Calculated properties

Within DFT-PBEsol, CdPdNiIn (F-43m) is found to have a near-Fermi-level density of states (DOS, window half-width ≈ 0.2 eV) of 0.469 states/eV per atom, an average Fermi velocity of 7.694 10⁵ m/s, a GH of 28.63 GPa, an E_Hill of 80.32 GPa, a single-crystal elastic constant C11 of 145.9 GPa and a single-crystal elastic constant C12 of 134.1 GPa.
CaPdPO6 (P312) was studied in r2SCAN+rVV10 (remark: doubtful: the average over energy may be far from the value at the Fermi level itself, and can even change the other way), where its near-Fermi-level density of states (DOS, window half-width ≈ 0.2 eV) equals 0.659 states/eV per atom.
CoPt2Ni5 (Cmmm) was studied in DFT-r2SCAN, where its near-Fermi-level density of states (DOS, window half-width ≈ 0.2 eV) equals 1.052 states/eV per atom, its spin polarization P close to the Fermi level equals -71.53 % and its largest on-site spin moment equals 1.998 μB.
CrNi6Sb (P4/mmm) (+1.6% [110] uniaxial strain) was studied in DFT-PBEsol, where its near-Fermi-level density of states (DOS, window half-width ≈ 0.2 eV) equals 1.033 states/eV per atom, its spin polarization P close to the Fermi level equals 52.46 %, its largest on-site spin moment equals 1.974 μB, its strain energy equals 2.119 meV atom⁻¹ and its uniaxial stress (tension positive) equals 3.452 GPa.
nickeline (nickel arsenide) (P6_3/mmc) (+2.25% equibiaxial strain in (0001), other strain components zero) was studied in DFT (LDA), where its near-Fermi-level density of states (DOS, window half-width ≈ 0.2 eV) equals 0.623 states/eV per atom, its average Fermi velocity equals 5.185 10⁵ m/s, its strain energy equals 14.26 meV atom⁻¹ and its mean in-plane stress σ∥ (positive = tensile) equals 7.244 GPa.
Within DFT-PBEsol, La2PdAgO6 (R-3) (keeping the La2PdCuO6 lattice) is found to have a near-Fermi-level density of states (DOS, window half-width ≈ 0.2 eV) of 0.479 states/eV per atom.
ScTa5 (P-62m) (at p = 1 GPa) was studied in DFT (LDA), where its near-Fermi-level density of states (DOS, window half-width ≈ 0.2 eV) equals 1.268 states/eV per atom.
The (110) surface of NbRu5Si4 (P4/mmm) (6.2 Å film) was studied in DFT-r2SCAN (remark: doubtful), where its near-Fermi-level density of states (DOS, window half-width ≈ 0.2 eV) equals 0.429 states/eV per atom.
Within DFT (LDA), MoRu (P4/nmm) is found to have a near-Fermi-level density of states (DOS, window half-width ≈ 0.2 eV) of 1.097 states/eV per atom and an average Fermi velocity of 3.375 10⁵ m/s.
Within r2SCAN+rVV10, YRh2Zn3 (P6/mmm) is found to have a near-Fermi-level density of states (DOS, window half-width ≈ 0.2 eV) of 0.522 states/eV per atom.
Mo3Al2Si4 (C2) was studied in DFT-r2SCAN, where its near-Fermi-level density of states (DOS, window half-width ≈ 0.2 eV) equals 0.467 states/eV per atom.
Ti2AlN (P6_3/mmc) (+2.25% [0001]/[11-20] shear strain) was studied in DFT-HSE06, where its near-Fermi-level density of states (DOS, window half-width ≈ 0.2 eV) equals 0.358 states/eV per atom, its strain energy equals 2.816 meV atom⁻¹ and its shearing stress equals 3.130 GPa.